Calculated properties

Crystal & Space group & Theory & Remark & Result \\
\hline
Mg2NiRu3Sn2 & Pn-3m & r2SCAN & - & magnetic moment per formula unit 0.4 μB \\
Ce3Ga2B12 & I41/amd & r2SCAN & the magnetic order is undecided & total magnetic moment 2.10 μB per formula unit \\
Ti2Hg2O & P-3m1 & r2SCAN & - & magnetic moment per formula unit 0.00 μB \\
Sr2Pb3F10 & R-3m & r2SCAN+rVV10 & - & magnetic moment per formula unit 0.00 μB \\
Fe2CoNi3 & P2/m & PBEsol & another spin order may be lower & magnetic moment per formula unit 8.83 μB \\
VO2(R) & - & AM05 & - & total magnetic moment per formula unit 0.98 μB \\
Ti2O3 & Fddd & r2SCAN & the magnetic order is undecided & net magnetic moment 0.66 μB per formula unit \\
BaSrLaRuO6 & R3 & AM05 & another spin order may be lower & total magnetization 3.0 μB per formula unit \\